DFT results

When InGa2BP4 (space group Pm, monoclinic) is calculated with DFT (PBEsol), the cell volume V (Z = 1) is 151.7 Å³.
We ran DFT (PBEsol) on InTlAl3Sb5 (space group Imm2, orthorhombic) and found that its cell volume V is 631.1 Å³, its number of formula units Z is 2 and its volume per atom is 31.56 Å³.